tetragonal Ba2Ga7Si (P-4m2) by r²SCAN => colour CIELAB (L*) 81, colour CIELAB (a*) 1, colour CIELAB (b*) -3, colour CIELAB (C*) 3
tetragonal LiWPt6 (P4/mmm) by r²SCAN => colour CIELAB (L*) 84, colour CIELAB (a*) 1, colour CIELAB (b*) -2, colour CIELAB (C*) 3
cubic La4ON3 (Pm-3m) by r²SCAN => colour CIELAB (L*) 49, colour CIELAB (a*) -2, colour CIELAB (b*) -2, colour CIELAB (C*) 3
rhombohedral Y4Ag2GaAl (R-3m) by r²SCAN => colour CIELAB (L*) 74, colour CIELAB (a*) 3, colour CIELAB (b*) 0.00, colour CIELAB (C*) 3
monoclinic Ba2Sr2Ga3 (C2/m) by r²SCAN => colour CIELAB (L*) 78, colour CIELAB (a*) 0.00, colour CIELAB (b*) 5, colour CIELAB (C*) 5
monoclinic RhGaSn3 (C2/m) by r²SCAN => colour CIELAB (L*) 85, colour CIELAB (a*) -2, colour CIELAB (b*) 1, colour CIELAB (C*) 2
tetragonal VW5Cr4 (P4/mmm) by r²SCAN => colour CIELAB (L*) 80, colour CIELAB (a*) -1, colour CIELAB (b*) 0.00, colour CIELAB (C*) 1
tetragonal TaNb5Sb2 (P-4m2) by r²SCAN => colour CIELAB (L*) 80, colour CIELAB (a*) -3, colour CIELAB (b*) 0.00, colour CIELAB (C*) 3
tetragonal Mg15In4Sn (P4/mmm) by r²SCAN => colour CIELAB (L*) 92, colour CIELAB (a*) 1, colour CIELAB (b*) 0.00, colour CIELAB (C*) 1
orthorhombic CaIrAl2 (Cmcm) by r²SCAN => colour CIELAB (L*) 77, colour CIELAB (a*) 7, colour CIELAB (b*) 11, colour CIELAB (C*) 13
tetragonal Fe4CoSiB2 (I4/mcm) by r²SCAN => colour CIELAB (L*) 77, colour CIELAB (a*) -1, colour CIELAB (b*) 1
rhombohedral BaRhPt2Ga4 (R-3m) by r²SCAN => colour CIELAB (L*) 76, colour CIELAB (a*) -2, colour CIELAB (b*) 13, colour CIELAB (C*) 13
hexagonal Ca5Ga2Al3Sn (P-6m2) by r²SCAN => colour CIELAB (L*) 79, colour CIELAB (a*) -5, colour CIELAB (b*) 1, colour CIELAB (C*) 5
Pd15Bi4Sb (P4/mmm) by r²SCAN => colour CIELAB (L*) 85, colour CIELAB (a*) 1, colour CIELAB (b*) 2, colour CIELAB (C*) 2
monoclinic RhIr2Te6 (C2/m) by r²SCAN => colour CIELAB (L*) 76, colour CIELAB (a*) -1, colour CIELAB (b*) -3, colour CIELAB (C*) 3
monoclinic ruthenium monosilicide (RuSi) (P2_1/c) by r²SCAN => colour CIELAB (L*) 74, colour CIELAB (a*) -1, colour CIELAB (b*) -4, colour CIELAB (C*) 4
tetragonal UMn4Al8 (I4/mmm) by r²SCAN => colour CIELAB (L*) 77, colour CIELAB (a*) 1, colour CIELAB (b*) 3, colour CIELAB (C*) 3
cubic YScInGa (F-43m) by r²SCAN => colour CIELAB (L*) 81, colour CIELAB (a*) 0.00, colour CIELAB (b*) 1, colour CIELAB (C*) 1
tetragonal YPd4Ga2 (P4_2/mnm) by r²SCAN => colour CIELAB (L*) 81, colour CIELAB (a*) -1, colour CIELAB (b*) 4, colour CIELAB (C*) 4
orthorhombic Mg3Pd3Ga2 (Cmcm) by r²SCAN => colour CIELAB (L*) 87, colour CIELAB (a*) -1, colour CIELAB (b*) 19, colour CIELAB (C*) 19
tetragonal Ag15In4Al (P4/mmm) by r²SCAN => colour CIELAB (L*) 93, colour CIELAB (a*) -3, colour CIELAB (b*) 10, colour CIELAB (C*) 10
Nb10Si6B (P-31m) by r²SCAN => colour CIELAB (L*) 78, colour CIELAB (a*) 3, colour CIELAB (b*) 4, colour CIELAB (C*) 5
CaPd4Sb2 (P42/mnm) by r²SCAN => colour CIELAB (L*) 79, colour CIELAB (a*) 2, colour CIELAB (b*) 7, colour CIELAB (C*) 7
YRhGa4Al (P4/mmm) by r²SCAN => colour CIELAB (L*) 80, colour CIELAB (a*) -3, colour CIELAB (b*) 6, colour CIELAB (C*) 7
orthorhombic NbRh3Sn2 (Imma) by r²SCAN => colour CIELAB (L*) 78, colour CIELAB (a*) 1, colour CIELAB (b*) 0.00, colour CIELAB (C*) 1
TaNb6W (P4/mmm) by r²SCAN => colour CIELAB (L*) 78, colour CIELAB (a*) 1, colour CIELAB (b*) -1, colour CIELAB (C*) 2
In5Ga3 (Cmmm) by r²SCAN => colour CIELAB (L*) 97, colour CIELAB (a*) 0.00, colour CIELAB (b*) 0.00, colour CIELAB (C*) 0.00
tetragonal Cu3Sn (I4/mmm) by r²SCAN => colour CIELAB (L*) 84, colour CIELAB (a*) 3, colour CIELAB (b*) 2, colour CIELAB (C*) 4
La2RuAu3Al4 (P-4m2) by r²SCAN => colour CIELAB (L*) 78, colour CIELAB (a*) -1, colour CIELAB (b*) 1, colour CIELAB (C*) 1
monoclinic Y2Ru2Si2C (C2/m) by r²SCAN => colour CIELAB (L*) 73, colour CIELAB (a*) -2, colour CIELAB (b*) 2, colour CIELAB (C*) 3
tetragonal MnNi4 (I4/m) by r²SCAN => colour CIELAB (L*) 84, colour CIELAB (a*) 0.00, colour CIELAB (b*) 4, colour CIELAB (C*) 4
orthorhombic La3Pt4P4 (Immm) by r²SCAN => colour CIELAB (L*) 70, colour CIELAB (a*) -1, colour CIELAB (b*) 3, colour CIELAB (C*) 3